{"compound": "FeSrC", "space_group": "P4/nmm", "method": "r²SCAN+rVV10", "electric field gradient Vzz at Sr [×10²¹ V/m²]": -9.56, "asymmetry parameter of the electric field gradient at Sr": 0.00, "Sr quadrupolar coupling magnitude [MHz]": 70.5, "Sr NQR frequency ν_NQR (highest line) [MHz]": 11.8, "electric field gradient Vzz at Fe [×10²¹ V/m²]": 5.69, "asymmetry parameter of the electric field gradient at Fe": 0.00}
{"compound": "K2CuTaS4", "space_group": "Fddd", "method": "r²SCAN+rVV10", "electric field gradient Vzz at K [×10²¹ V/m²]": 0.69, "asymmetry parameter of the electric field gradient at K": 0.41, "K quadrupolar coupling magnitude [MHz]": 1.01, "K NQR frequency ν_NQR (highest line) [MHz]": 0.517, "electric field gradient Vzz at Cu [×10²¹ V/m²]": -1.54, "asymmetry parameter of the electric field gradient at Cu": 0.50}
{"compound": "CoNi4O8", "space_group": "C2/m", "method": "r²SCAN+U", "electric field gradient Vzz at Co [×10²¹ V/m²]": -0.94, "asymmetry parameter of the electric field gradient at Co": 0.84, "Co quadrupolar coupling magnitude [MHz]": 9.60, "Co NQR frequency ν_NQR (highest line) [MHz]": 1.90}
{"compound": "CH5MnO4P", "space_group": "Pnma", "method": "r²SCAN+rVV10", "electric field gradient Vzz at P [×10²¹ V/m²]": -2.80, "asymmetry parameter of the electric field gradient at P": 0.76}
{"compound": "NaCmTe2", "space_group": "R-3m", "method": "r²SCAN+rVV10", "electric field gradient Vzz at Na [×10²¹ V/m²]": -0.035, "asymmetry parameter of the electric field gradient at Na": 0.00, "Na quadrupolar coupling magnitude [MHz]": 0.088, "Na NQR frequency ν_NQR (highest line) [MHz]": 0.044, "electric field gradient Vzz at Te [×10²¹ V/m²]": -0.27, "asymmetry parameter of the electric field gradient at Te": 0.17}
{"compound": "Mn2BaSe3", "space_group": "Cmcm", "method": "r²SCAN+rVV10", "electric field gradient Vzz at Ba [×10²¹ V/m²]": -1.06, "asymmetry parameter of the electric field gradient at Ba": 0.44, "Ba quadrupolar coupling magnitude [MHz]": 6.05, "Ba NQR frequency ν_NQR (highest line) [MHz]": 3.12}
{"compound": "In3Ti9C2", "space_group": "P-3m1", "method": "DFT (r2SCAN)", "electric field gradient Vzz at C [×10²¹ V/m²]": -0.01}
{"compound": "Ru2Sc3Y", "space_group": "P4/mmm", "method": "DFT (r2SCAN)", "electric field gradient Vzz at Y [×10²¹ V/m²]": -7.31, "asymmetry parameter of the electric field gradient at Y": 0.00, "electric field gradient Vzz at Ru [×10²¹ V/m²]": 3.53, "asymmetry parameter of the electric field gradient at Ru": 0.00, "Ru quadrupolar coupling magnitude [MHz]": 39.3, "Ru NQR frequency ν_NQR (highest line) [MHz]": 11.8}